Calculated properties

* trigonal BaMgAg2V2O8 [P-3], +2.25% uniaxial strain along [1-100]: DFT (r2SCAN) energy relative to the unstrained cell 2.163 meV/atom, uniaxial stress, positive in tension 2.260 GPa
* Zn2Hg2SSe3 [P3m1], +2.4% biaxial strain in the (0001) plane: DFT (r2SCAN) energy relative to the unstrained cell 8.637 meV/atom, mean in-plane stress, positive in tension 2.268 GPa
* cubic RbTcF6 [Fm-3m], +3% biaxial strain in the (110) plane: PET-OMat-S (machine-learned potential) energy relative to the unstrained cell 2.559 meV/atom, mean in-plane stress, positive in tension 0.502 GPa
* tetragonal Ta2VO6 [P42/mnm], +2% biaxial strain in the (100) plane, other dimensions held: MACE-MPA-0 (machine-learned potential) (remark: not the ground state) energy relative to the unstrained cell 11.96 meV/atom, mean in-plane stress, positive in tension 7.676 GPa
* tetragonal SnSi2Ge3 [I-4m2], +2% uniaxial strain along [001]: GFN1-xTB (tight binding) energy relative to the unstrained cell 1.906 meV/atom, uniaxial stress, positive in tension 1.270 GPa
* orthorhombic Mg5Y [Cmmm], +1.2% shear strain between [001] and [100]: PET-OMAD-S (machine-learned potential) energy relative to the unstrained cell 0.339 meV/atom, shear stress 0.371 GPa
* TaMoVCrC2 [P4mm], +1% uniaxial strain along [110]: PET-OMat-S (machine-learned potential) energy relative to the unstrained cell 1.780 meV/atom, uniaxial stress, positive in tension 4.815 GPa
* tetragonal Na2TlNbO4 [I-42m], +2% biaxial strain in the (110) plane, other dimensions held: MACE-MPA-0+D3(BJ) (machine-learned potential) energy relative to the unstrained cell 3.296 meV/atom, mean in-plane stress, positive in tension 1.500 GPa
* Ruddlesden–Popper Sr4Ti3O10, +3% shear strain between [110] and [001]: rigid-ion Morse (force field) energy relative to the unstrained cell 2.623 meV/atom, shear stress 2.203 GPa
* InSb, +2% uniaxial strain along [110], other dimensions held: PET-OMAD-S+D3(BJ) (machine-learned potential) energy relative to the unstrained cell 2.753 meV/atom, uniaxial stress, positive in tension 1.420 GPa
* trigonal InGa2N3 [P3m1], -1.2% biaxial strain in the (0001) plane: PBEsol+D3(BJ) energy relative to the unstrained cell 3.920 meV/atom, mean in-plane stress, positive in tension -4.242 GPa
* delafossite YCuO2 [R-3m], +3% biaxial strain in the (0001) plane, other dimensions held: PET-OMAD-S+D3(BJ) (machine-learned potential) energy relative to the unstrained cell 20.38 meV/atom, mean in-plane stress, positive in tension 6.889 GPa
* rhombohedral Cd3Zn5Se4Te4 [R3m], -1.5% uniaxial strain along [0001]: DFT-PBEsol energy relative to the unstrained cell 1.505 meV/atom, uniaxial stress, positive in tension -1.113 GPa
* tetragonal ScAlN2 [I41/amd], -1.5% biaxial strain in the (110) plane: DFT-PBEsol energy relative to the unstrained cell 8.042 meV/atom, mean in-plane stress, positive in tension -8.651 GPa
* monoclinic MgPb2SnS4 [P2/m], +2.4% uniaxial strain along [100], other dimensions held: PET-OMat-S (machine-learned potential) energy relative to the unstrained cell 3.662 meV/atom, uniaxial stress, positive in tension 1.971 GPa
* MgYScHfO6 [R3], -3.6% biaxial strain in the (0001) plane, other dimensions held: DFT (r2SCAN) energy relative to the unstrained cell 44.87 meV/atom, mean in-plane stress, positive in tension -17.72 GPa
* rhombohedral InSe, +2.4% biaxial strain in the (10-10) plane, other dimensions held: rev-vdW-DF2 energy relative to the unstrained cell 5.538 meV/atom, mean in-plane stress, positive in tension 1.179 GPa
* rhombohedral Ir4P4Te3S [R3], +3% biaxial strain in the (0001) plane, other dimensions held: BLYP energy relative to the unstrained cell 28.39 meV/atom, mean in-plane stress, positive in tension 7.330 GPa
* tetragonal Sn2Si5C [I-4], +2.4% biaxial strain in the (001) plane: DFT (r2SCAN) energy relative to the unstrained cell 10.76 meV/atom, mean in-plane stress, positive in tension 3.521 GPa
* ZnO, -1.2% biaxial strain in the (10-10) plane: PET-OMat-S+D3(BJ) (machine-learned potential) energy relative to the unstrained cell 2.031 meV/atom, mean in-plane stress, positive in tension -2.181 GPa
* rhombohedral Nb2V3Mo [R-3m], -1% biaxial strain in the (0001) plane: hybrid DFT (HSE06) energy relative to the unstrained cell 3.176 meV/atom, mean in-plane stress, positive in tension -3.258 GPa
* tetragonal CdS [P42/mnm], -2.4% uniaxial strain along [110]: DFT (r2SCAN) energy relative to the unstrained cell 1.932 meV/atom, uniaxial stress, positive in tension -0.946 GPa
* tetragonal Ca5Au4Mg [P4/mmm], -1.2% uniaxial strain along [001]: SevenNet-0 (machine-learned potential) energy relative to the unstrained cell 0.282 meV/atom, uniaxial stress, positive in tension -0.301 GPa
* monoclinic Mg2C3 [C2/m], +3% biaxial strain in the (100) plane: WC energy relative to the unstrained cell 8.118 meV/atom, mean in-plane stress, positive in tension 3.726 GPa